Calculated properties

Within r2SCAN+rVV10, ThIr2CdBi2 in P-4m2 is found to have a unit cell volume (Z = 1) of 147.8 Å³. Rb2ZnCo2S4 in P42/nnm was studied in DFT (r2SCAN), where its unit cell volume (Z = 2) equals 414.4 Å³ and its volume per atom equals 23.02 Å³.